Simulation summary

r²SCAN+rVV10 gives MgCl2·2H2O (C2/m) a vibrational entropy (50 K) of 14.4 J/(mol K), a vibrational entropy (100 K) of 48.6 J/(mol K), a vibrational entropy (200 K) of 116.1 J/(mol K), a vibrational entropy (298 K) of 169.2 J/(mol K), a vibrational entropy (600 K) of 279.9 J/(mol K) and a vibrational entropy (1000 K) of 371.7 J/(mol K). Measurements on it find a standard entropy of 43 cal/(mol K) for MgCl2(H2O)2 (298 K). r²SCAN, harmonic, at constant volume predicts that Ca2SrZn2 (Cmmm) has a harmonic heat capacity at 298 K by r2SCAN of 121.5 J/(mol K).